Calculated properties

At the DFT (r2SCAN) level, IrF₃(101̄0) surface in R3̄c (outermost layer IrF₃, subsurface IrF₃) shows an empty surface states below conduction bottom of 1.13 eV and a tensile surface stress averaged over directions of 0.6 N/m.